First-principles data

When ScGeTe4 (space group Cmc2_1, #36) is calculated with r2SCAN+D4, the barrier to sliding is 6.03 meV/Å².
We ran optB86b-vdW on InSiS3 (space group P-31m) and found that its barrier to sliding is 1.22 meV/Å² and its barrier to sliding, at the harder gap if there are two is 1.22 meV/Å².
When GeSe2 (space group P-3m1, #164) is calculated with vdW-DF3-opt2, the barrier to sliding is 3.22 meV/Å² and the barrier to sliding, at the harder gap if there are two is 3.22 meV/Å².
We ran optB86b-vdW on Ge2Se3 (space group R-3m, #166) and found that its barrier to sliding is 3.18 meV/Å².